Computed values

C4H14Br4N2Pb (No. 2) by r²SCAN+rVV10 => minimum nitrogen–hydrogen bond distance d_min 1.03 Å, minimum hydrogen–carbon bond distance d_min 1.09 Å, minimum hydrogen–bromine bond distance d_min 2.29 Å, minimum lead–bromine bond distance d_min 2.99 Å
CeS4SbTl2 (No. 74) by r²SCAN+rVV10 => minimum antimony–sulfur bond distance d_min 2.78 Å, minimum cerium–sulfur bond distance d_min 2.85 Å, minimum thallium–sulfur bond distance d_min 3.13 Å
Pd5Sb2 (No. 12) by r²SCAN => minimum palladium–antimony bond distance d_min 2.67 Å
C2CdO6Rb2 (No. 166) by r²SCAN => minimum carbon–oxygen bond distance d_min 1.29 Å, minimum cadmium–oxygen bond distance d_min 2.30 Å, minimum rubidium–oxygen bond distance d_min 2.88 Å